DFT (r2SCAN) run on Mg8Au in I4/mmm, #139 finished: plasma frequency = 6.67 eV, Fermi velocity v_F (rms) = 10.1 ×10⁵ m/s, ρλ = 11.7 ×10⁻¹⁶ Ω m², smallest intraband plasma frequency = 6.31 eV, ω_p,max = 7.34 eV, resistivity–mean free path product along the best axis = 10.2 ×10⁻¹⁶ Ω m²
DFT (r2SCAN) run on ordered CsCl0.25Br0.75 in Pm-3m, #221, fixed Fr4ClBr3 cell finished: mean NN distance = 3.701 Å, mean distance d_avg of the 6 nearest atoms from the Cs site = 3.701 Å
r2SCAN+rVV10 run on Ac4ThP5 in I4/m finished: position of the reflectivity dip = 410 nm, reflectance at the dip = 27 %
B3LYP run on ordered Al0.5Ga1.5S3 in P1, #1 finished: lowest optical phonon frequency at Γ (imaginary shown as negative) = 79.98 cm^-1
r2SCAN with HSE06 band edges run on ZrO2 in Pca21, Ca on Zr's site (remark: further charges may be stable) finished: number of unpaired electrons in the 0 charge state = 0.00, number of unpaired electrons in the -1 charge state = 1, number of unpaired electrons in the -2 charge state = 0.00
r2SCAN+rVV10 run on NiP2S6 in C2, #5, T/K = 300 finished: median group velocity v_g of the heat carriers in the direction of maximum thermal conductivity = 2.9 km s⁻¹, κ-weighted median phonon lifetime for transport along the most conductive direction = 18 ps
MACE-MPA-0+D3(BJ) (machine-learned potential) run on HfPt2S3Se3 in Cm, sheet, 1 layer finished: energy of cleavage = 0.57 J m-2
DFT (r2SCAN) run on Th2Al7 in Pbam, #55 finished: reflectivity for light of wavelength 450 nm = 70 %, reflectivity for light of wavelength 550 nm = 71 %, reflectivity for light of wavelength 633 nm = 71 %, reflectivity for light of wavelength 650 nm = 70 %
DFT (r2SCAN) run on Sc2SnO2 in I4/mmm finished: shear modulus μ = 31.8 GPa, modulus of elasticity in tension = 84 GPa
HSE06 with spin–orbit coupling run on Si0.625Ge0.375/Si0.875Sn0.125 on Si(001) finished: ΔE_c (Si0.875Sn0.125 relative to Si0.625Ge0.375) = -0.158 eV, ΔE_v (Si0.625Ge0.375 relative to Si0.875Sn0.125) = -0.098 eV, computed band gap of Si0.625Ge0.375 = 0.856 eV, computed band gap of Si0.875Sn0.125 = 0.600 eV
r2SCAN+rVV10 run on C7H4Cl4FGaO in P21/m finished: electric field gradient V_zz at Ga = 8.44 ×10²¹ V/m², η of the EFG at Ga = 0.10, magnitude of the Ga quadrupole coupling constant = 34.9 MHz, maximum gallium nuclear quadrupole resonance (NQR) frequency = 17.5 MHz, electric field gradient V_zz at O = -11.5 ×10²¹ V/m², η of the EFG at O = 0.80
DFT (r2SCAN) run on AgInGa11 in C2/m finished: Im ε_inter at ħω = 0.5 eV = 242, Im ε_inter at ħω = 0.75 eV = 145, Im ε_inter at ħω = 1 eV = 103, Im ε_inter at ħω = 1.25 eV = 72, Im ε_inter at ħω = 1.5 eV = 50, Im ε_inter at ħω = 2 eV = 26